Computed values

Within PET-OMat-S (machine-learned potential), Fe3CoNi (R3m) (remark: not the ground state; without LO-TO splitting) is found to have a highest phonon wavenumber at q = 0 (without LO–TO splitting) of 292 cm-1.